First-principles data

r2SCAN + spin-orbit coupling predicts that electrons in YAgO2 (P63/mmc) has a highest power factor normalised by the relaxation time at 300 K of 3.7 ×10¹⁰ W/(m K² s) and a highest power factor normalised by the relaxation time at 600 K of 9.7 ×10¹⁰ W/(m K² s).
HSE06 + spin-orbit coupling gives holes in Y2(CN2)3 (C2/m) a highest power factor normalised by the relaxation time at 300 K of 9.2 ×10¹⁰ W/(m K² s), a highest power factor normalised by the relaxation time at 600 K of 19 ×10¹⁰ W/(m K² s) and a highest power factor normalised by the relaxation time at 900 K of 26 ×10¹⁰ W/(m K² s).
r2SCAN + spin-orbit coupling gives holes in RhPS4 (P-1) (remark: The undoped crystal's own electrons and holes change the coefficient by 10 μV/K or more up to 10¹⁸ per cm³ at 900 K, and the second set's often at heavier doping and lower temperature too. Those values hang on the gap, and on giving electrons and holes the same relaxation time. r2SCAN usually makes a gap too narrow. HSE06 gives these bands a gap of 2.11 eV) a highest power factor normalised by the relaxation time at 300 K of 21 ×10¹⁰ W/(m K² s), a highest power factor normalised by the relaxation time at 600 K of 36 ×10¹⁰ W/(m K² s) and a highest power factor normalised by the relaxation time at 900 K of 42 ×10¹⁰ W/(m K² s).
r2SCAN + spin-orbit coupling gives conduction electrons in ThGeTe (I4/mmm, No. 139) (remark: The undoped crystal's own electrons and holes change the coefficient by 10 μV/K or more up to 10²¹ per cm³ at 300 K, up to 10²¹ at 600 K and up to 10²¹ at 900 K, and the second set's often at heavier doping and lower temperature too. Those values hang on the overlap, and on giving electrons and holes the same relaxation time. r2SCAN can close a real gap. HSE06 gives these bands no gap) a highest power factor normalised by the relaxation time at 300 K of 44 ×10¹⁰ W/(m K² s).